Calculated properties

Crystal, Symmetry, Functional, Elastic constant (C11) [GPa], Elastic constant (C12) [GPa], Elastic constant (C44) [GPa]
cubic Au₂S, #224, r2SCAN, 82.6, 75.9, 5.9